We ran r2SCAN shifted to the HSE06 gap on SrCaNF (R3m) and found that its photon energy at which the direct absorption coefficient reaches 1 μm⁻¹ is 2.91 eV, its calculated absorption onset energy minus bandgap is 0.06 eV, its photon energy at which the direct absorption coefficient reaches 10 μm⁻¹ is 3.30 eV, its direct contribution to the absorption coefficient at 589 nm is 0.00 per μm and its limiting efficiency of a 0.5-micrometre-thick solar cell based on the direct absorption spectrum is 5.5 %. We ran r2SCAN on Y₂CoPt₃Ge₄ (P4̄m2) and found that its maximum sphere-projected spin moment is 1.48 μ_B. We ran r2SCAN+SOC on Sc2AgGa3 (P3m1) and found that its calculated band gap is 0.00 eV. When FeCoSi (P6̄2m) is calculated with r2SCAN, the shear modulus G is 101 GPa. We ran r2SCAN + SOC on BaSbSe₂F (P1̄) (remark: The undoped crystal's own electrons and holes change the coefficient by 10 μV/K or more up to 10¹⁸ per cm³ at 900 K, and the second set's often at heavier doping and lower temperature too. Those values hang on the gap, and on giving electrons and holes the same relaxation time. r2SCAN usually makes a gap too narrow. HSE06 gives these bands a gap of 1.77 eV) and found that its intrinsic Seebeck coefficient at 900 K is -663 μV K⁻¹. When CdMnCr₄Se₈ (F4̄3m) is calculated with PBEsol, the volume is 21.2 Å3/atom. We ran r2SCAN on Sc₂Pt₂Al (Immm) and found that its elastic stiffness constant C44 is 20.5 GPa, its elastic stiffness constant C55 is 37.4 GPa and its elastic stiffness constant C66 is 60.6 GPa. When ScCo₄₇Ga₁₆ (Fmm2) is calculated with r2SCAN, the formation enthalpy is -0.10 eV/atom. When a S-on-As antisite defect (S(As)) in As₂Se₂S (C2/m) (4i site, fractional coordinates 0.11, 0, 0.42, growth regime where this defect forms most readily) is calculated with r2SCAN+rVV10 with HSE06 band edges (remark: further charges may be stable), the formation energy with the Fermi level at midgap is 0.62 eV. When In₄AlAs₃Sb₂ (Imm2) is calculated with r2SCAN, the polycrystalline shear modulus in the Voigt-Reuss-Hill approximation is 27.74 GPa, the Young's modulus E in the Hill approximation is 71.00 GPa, the Poisson's ratio from the Hill-averaged bulk and shear moduli is 0.280, the Vickers hardness (empirical model) is 4.189 GPa and the polycrystalline longitudinal elastic wave velocity v_l is 4.133 km s⁻¹. We ran r2SCAN on the (001) surface of Na5GaGe2 (P21/m) and found that its VBM depth below vacuum is 2.67 eV. We ran r2SCAN shifted to the HSE06 gap on chlorothionite (K₂Cu(SO₄)Cl₂) and found that its refractive index at 589 nm for light polarized along a is 1.60, its RI at 589 nm (along b) is 1.55 and its index of refraction for c-polarized light (589 nm) is 1.67. We ran r2SCAN with HSE06 band edges on an O self-interstitial (Oᵢ) in ordered Mg₀.₁₂₅Zn₀.₈₇₅O (P3m1) (optimal growth conditions for forming the defect) (remark: further charges may be stable) and found that its defect formation energy of the +1 charge state for E_F at the valence band edge is 2.12 eV, its defect formation energy of the 0 charge state for E_F at the valence band edge is 2.91 eV, its defect formation energy of the -1 charge state for E_F at the valence band edge is 5.50 eV and its defect formation energy of the -2 charge state for E_F at the valence band edge is 7.94 eV. When Ni₆Pt₁₂Cu (R3̄) is calculated with r2SCAN, the density of states at the Fermi energy including spin-orbit interaction is 1.11 per eV per atom and the atomisation energy per atom including spin-orbit effects is 4.98 eV/atom. We ran r2SCAN with HSE06 band edges on O vacancy in Ba2BiO4 (P1) (site 1a at 0.66 0.68 0.86, in the growth that favours it most) (remark: further charges may be stable) and found that its formation energy with the Fermi level at midgap is 0.91 eV. We ran r2SCAN on Eu₂Rh₅B₄ (Fmmm) and found that its elastic stiffness constant C44 is 82.1 GPa, its elastic stiffness constant C55 is 88.6 GPa and its elastic stiffness constant C66 is 81.7 GPa.